DFT results

Task: estimate the r2SCAN result for MgHf4TiNi6 in Imm2 (-1% biaxial strain in the (001) plane).
Answer: a-axis lattice constant 4.329 Å, cell length b 6.215 Å, lattice parameter c 13.40 Å, mass density 10.48 g/cm3, average nearest-neighbor distance ⟨dNN⟩ 2.582 Å and shortest Ni–X distance (X in the first shell) 2.499 Å

Q: What does a dielectric-dependent hybrid + SOC give for the β-Ga1.75Al0.25O3/β-AlGa0.5In0.5O3 heterojunction (substrate: β-Ga1.75Al0.25O3(010))?
A: The conduction band discontinuity ΔEc (positive if higher in β-AlGa0.5In0.5O3) is -0.236 eV, the computed band gap Eg of β-Ga1.75Al0.25O3 is 5.31 eV and the computed band gap Eg of β-AlGa0.5In0.5O3 is 5.16 eV.